MgZr4S8 (C2/m) was studied in r²SCAN, where its energy above hull equals 19 meV/atom, its cohesive energy equals 5.49 eV/atom, its states at Fermi level equals 0.39 per eV per atom, its unenhanced Sommerfeld coefficient equals 11.8 mJ/(mol K²) and its density equals 3.76 g/cm³.

Measurements on MgO (Fm-3m) find a standard entropy of 26.94 J/(mol K) (periclase, 298 K). MgO (Fm-3m) was studied in r2SCAN, harmonic, where its ratio of the lowest phonon gap's upper edge to its lower (1 if there is no gap) by r2SCAN equals 1, its zero-point energy by r2SCAN equals 74.8 meV per atom, its vibrational entropy at 298 K by r2SCAN equals 26.8 J/(mol K) and its harmonic heat capacity per volume at 298 K by r2SCAN equals 3.27 MJ/(m³·K).